When Hf<sub>3</sub>V<sub>8</sub>Sn (P3m1) is calculated with DFT (r2SCAN), the unit-cell volume (Z = 1) is 197.4 Å³.
We ran PBEsol0+SOC on CdZnSeTe (P3m1) and found that its unit-cell volume is 334.1 Å³ and its number of formula units Z is 3.
We ran DFT (r2SCAN) on Au<sub>7</sub>Ag<sub>3</sub> (C2/m) and found that its conventional cell volume (Z = 2) is 349.3 Å³.
When ZrAuAl<sub>2</sub> (P4/mmm) is calculated with DFT (r2SCAN), the unit-cell volume is 69.51 Å³ and the number of atoms in the cell is 4.